Formula, Symmetry, Case, Method, Remark, Result
Mg14HfCu, "Amm2, no. 38", -, r²SCAN, -, total DOS at the Fermi energy calculated with SOC 0.39 per eV per atom; E_coh (SOC) 2.05 eV/atom
Ruddlesden-Popper Sr3Co2O7, -, -, r2SCAN+U, -, formation energy from the elements -2.1 eV/atom
1L-GeSe on a Pt3Sn(111) electrode, -, -, r2SCAN+rVV10 with HSE06 band edges, "the sheet didn't stay whole; this method failed a lab check: a barrier's change between two contacts, against spectra", Schottky barrier to the conduction band 1.23 eV; Schottky barrier to the valence band 0.643 eV
BaCa3Si10O6N12, P1, -, r²SCAN, signs depend on the cell's orientation, purely electronic Pockels coefficient r31 0.36 pm/V; purely electronic Pockels coefficient r53 0.34 pm/V; purely electronic Pockels coefficient r52 0.19 pm/V; purely electronic Pockels coefficient r51 -0.15 pm/V; purely electronic Pockels coefficient r33 -0.23 pm/V; purely electronic Pockels coefficient r63 0.18 pm/V
film of monoclinic YTaO4(001) on rhombohedral CdCN2(01-12), -, -, r2SCAN+rVV10, -, work of separation W_sep 1.00 J m⁻²; closest atomic contact across the interface 2.31 Å; interfacial dipole energy 0.346 eV
Ca5Si2Bi, "Fmmm, no. 69", "neutral vacant silicon site (Va(Si)), 32 atoms per supercell, pure elements as reference", HSE06, doubtful: it includes the strain energy of another functional's geometry, formation energy 2.3 eV
Pb4ZnS2Se3, R-3m, -, PBEsol, doubtful: the gap is so narrow that the bands may be crossed or inverted, calculated smallest direct gap 0.090 eV
amorphous Si37Ge10Te53, -, -, r2SCAN+rVV10, a learned potential made the glass; this method failed its lab check; its conductivities tend to be low, harmonic (Allen-Feldman) thermal conductivity at 600 K 0.133 W m⁻¹ K⁻¹
P2Te2O9, "Cc, no. 9", "vacant oxygen site (Va(O)), Wyckoff site 4a, x = 0.07, y = 0.09, z = 0.17", r2SCAN with HSE06 band edges, -, "ZPL position for electron capture by a center of charge +1 2.73 eV; relaxation energy E_rel (electron capture, initial charge +1) 2.19 eV; average phonon energy ⟨ħω⟩ for electron trapping at a defect of charge +1 32 meV; lower limit on the Huang–Rhys factor for electron capture by a center of charge +1 68.8; classical barrier for nonradiative electron capture in the +1 charge state 0.03 eV"
β-gallia-type Ga2O3(100)/Au(111) interface, -, -, r2SCAN+rVV10, this method failed a lab check: a work of adhesion's change between two substrates, work of separation W_sep 0.65 J m⁻²; work of adhesion (capped at twice the metal surface energy) 0.65 J m⁻²; angle of contact 118 deg
Ag4GaAl8, "Pm, no. 6", -, r²SCAN, -, elastic constant C66 28.8 GPa; elastic constant C35 10.0 GPa
MgZrTi, Cmcm, -, r²SCAN, -, logarithmic derivative of the magnetic moment with respect to volume 1.27; B 68.7 GPa
MnFe2CuN, "P4/mmm, no. 123", -, r²SCAN, -, net spin moment 1.8 μ_B/atom
Ba2Y(BO3)2Cl, P21/m, -, r²SCAN, -, bulk modulus 76 GPa
CaPd2Si2, "I4/mmm, no. 139", "(103) face, outermost layer Pd, subsurface Si", r²SCAN, -, specific surface energy 1.1 J m⁻²
CaMg2Pt2, "P4/mbm, no. 127", -, r²SCAN, -, electric field gradient (EFG) Vzz at calcium nuclei 5.33 ×10²¹ V/m²; Ca quadrupolar asymmetry parameter ηQ 0.00; magnitude of the Ca quadrupole coupling constant 5.26 MHz; highest nuclear quadrupole resonance frequency of calcium 1.13 MHz; electric field gradient (EFG) Vzz at magnesium nuclei -0.72 ×10²¹ V/m²; Mg quadrupolar asymmetry parameter ηQ 0.94